Computed values

crystal  symmetry  functional  magnetic hardness parameter  bound on the energy product [kJ/m³]  spin magnetisation [T]
CrPdAs  Pnma  r2SCAN + spin-orbit coupling  0.65  123  0.79